Calculated properties

compound & symmetry & case & measured & functional & remark & result \\
\hline
HfZrO$_4$ & I$\bar{4}$m2 & at a pressure of 7.5 GPa & - & PET-OMat-S (machine-learned potential) & - & volume 14 Å³/atom \\
CaCu$_2$Sn$_2$ & C2/m & - & - & optB88-vdW & - & density of states within about 0.4 eV of the Fermi level 0.367 states/eV per atom \\
ZrTiBr$_8$ & P2 & - & - & optB88-vdW & doubtful & hole mass (harmonic mean over directions) 1.165 m_e \\
Mg$_2$Cd$_2$ZnTe$_5$ & Cm & Sb$_{\mathrm{Te}}$ (site 1 of 5), substitution level 1/15 & - & DFT-LDA & doubtful: the moment doesn't fit the electron count, so bands are partly filled on this k-mesh & net spin moment of the cell 0.556 μB; largest spin moment on one atom 0.099 μB \\
Na2BaCoV2O8 & P-3 & - & - & r2SCAN+U & - & bulk over shear modulus 2.33; longitudinal sound speed 5.44 km/s; transverse sound speed 2.84 km/s; mean sound speed 3.18 km/s; Debye temperature 400 K; minimum lattice thermal conductivity 1.1 W/(m K) \\
Na$_6$PdP$_2$ & R$\bar{3}$m & - & - & r2SCAN with spin–orbit coupling & - & valence spin splitting 0.00 meV; valence spin splitting coefficient α 0.00 eV Å; conduction spin splitting 0.00 meV; conduction spin splitting coefficient α 0.00 eV Å \\
Ce$_5$ThN$_6$ & C2/m & - & - & r2SCAN meta-GGA & - & sizes of spin moments (with spin-orbit coupling, Ce) 0.63 μB; net spin moment (with spin-orbit coupling) 3.75 μB per formula unit \\
Ca$_2$PtO$_4$ & Pbam & free holes & - & r2SCAN with spin–orbit coupling & The undoped crystal's own electrons and holes change the coefficient by 10 μV/K or more up to 10¹⁸ per cm³ at 900 K, and the second set's often at heavier doping and lower temperature too. Those values hang on the gap, and on giving electrons and holes the same relaxation time. r2SCAN usually makes a gap too narrow. HSE06 gives these bands a gap of 2.85 eV & highest power factor over relaxation time (300 K) 13 ×10¹⁰ W/(m K² s); highest power factor over relaxation time (600 K) 26 ×10¹⁰ W/(m K² s); highest power factor over relaxation time (900 K) 30 ×10¹⁰ W/(m K² s) \\
TiTa2S6 & C2/m & - & - & r2SCAN+rVV10 & - & elastic constant (C44) 42.6 GPa; elastic constant (C55) 47.3 GPa; elastic constant (C66) 31.9 GPa; elastic constant (C15) 21.8 GPa; elastic constant (C25) 12.8 GPa; elastic constant (C35) 38.5 GPa \\
Ba5Ta4O15 & P-3m1 & Ba vacancy, site 1a at 0 0 0 & - & r2SCAN with HSE06 band edges & - & unpaired electrons (charge -1) 1; unpaired electrons (charge -2) 0.00 \\
Y4MnOS6 & P63mc & - & - & r2SCAN meta-GGA & - & mean electron effective mass 2.30 m_e \\
Sc$_4$SnTe$_4$ & C2/m & - & - & r2SCAN+rVV10 & - & unscreened plasma energy of free electrons 1.53 eV; least unscreened plasma energy over polarisations 1.39 eV; lowest plasmon 16.03 eV; sunlight absorbed by an opaque piece 59 %; daylight through a 10 nm film 37 %; width of hyperbolic range 0.00 eV \\
Si$_2$N$_2$O & Cmc2$_1$ & H$_{\mathrm{i}}$–O$_{\mathrm{N}}$ center & - & HSE06 hybrid DFT & O_N–H_i(+2) is lower with its parts further apart; shallow levels aren't counted & highest stable charge 2 e \\
rhombohedral Bi$_2$Se$_3$ & - & Be$_{\mathrm{Bi}}$, substitution level 1/14 & - & rVV10 & - & substitution energy 0.8 eV \\
B$_3$AlP$_3$As & Amm2 & at a pressure of 3 GPa & - & MACE-MPA-0 (machine-learned potential) & - & lowest optical phonon at the zone centre (negative if imaginary) 89.12 cm⁻¹ \\
In$_3$AsP$_2$ & Cc & C$_{\mathrm{P}}$, Wyckoff 4a (0.38, 0.42, 0.13), at the chemical potential limit that most favors the defect & - & r2SCAN+rVV10 with HSE06 band edges & - & formation energy with Fermi level at valence band top (charge 0) 2.87 eV; formation energy with Fermi level at valence band top (charge -1) 2.89 eV \\
Cu$_2$FeBr$_4$ & I$\bar{4}$2m & - & - & r2SCAN+U+rVV10 & - & site moments (Cu) 0.05 μB; site moments (Fe) 3.49 μB; site moments (Br) 0.04 μB \\
SrMgAgSi$_2$ & I$\bar{4}$m2 & - & - & r2SCAN meta-GGA & - & density 4.354 g/cm³; mean distance to the nearest neighbour 2.683 Å; lattice constant a 4.376 Å; lattice constant c 10.99 Å; mean distance from the Ag site to its 4 nearest neighbours 2.692 Å \\
YScW$_2$N$_6$ & C2/c & - & - & r2SCAN shifted to the HSE06 gap & - & refractive index at 589 nm (along b) 2.67; refractive index at 589 nm (at 21° from c) 2.73; refractive index at 589 nm (at 46° from a) 2.80 \\
PbS & I4/mmm & - & PbS (Fm-3m): refractive index = 3.91 (average index), refractive index = 4.19 (at 6000 nm) & r2SCAN+rVV10 shifted to the HSE06 gap & - & refractive index at 589 nm (across c) 4.28; refractive index at 589 nm (along c) 3.45 \\
CuIrSiS$_4$ & Imma & free holes & - & r2SCAN with spin–orbit coupling & The undoped crystal's own electrons and holes change the coefficient by 10 μV/K or more up to 10¹⁸ per cm³ at 900 K, and the second set's often at heavier doping and lower temperature too. Those values hang on the gap, and on giving electrons and holes the same relaxation time. r2SCAN usually makes a gap too narrow. HSE06 gives these bands a gap of 2.05 eV & highest power factor over relaxation time (300 K) 30 ×10¹⁰ W/(m K² s); highest power factor over relaxation time (600 K) 50 ×10¹⁰ W/(m K² s); highest power factor over relaxation time (900 K) 55 ×10¹⁰ W/(m K² s) \\
Gd$_2$SiI$_2$ & P$\bar{3}$m1 & - & - & r2SCAN+rVV10 & - & electron density of states mass 1.2 m_e; effective density of conduction states at 300 K 3.2e+19 per cm³; distance to the next conduction band of its spin 0.00 eV; hole mass 1.3 m_e; hole density of states mass 2.0 m_e; effective density of valence states at 300 K 7.1e+19 per cm³ \\
MgCr$_2$O$_2$(PO$_4$)$_2$ & P1 & - & - & r2SCAN+U & - & elastic constant (C44) 99.2 GPa; elastic constant (C55) 79.1 GPa; elastic constant (C66) 45.8 GPa; elastic constant (C14) 13.0 GPa; elastic constant (C15) -1.6 GPa; elastic constant (C16) -8.2 GPa \\
Ba$_2$Si & Pnma & free holes & - & HSE06 with spin–orbit coupling & - & highest power factor over relaxation time (with a coefficient of at least 100 microvolt per K, 300 K) 3.8 ×10¹⁰ W/(m K² s) \\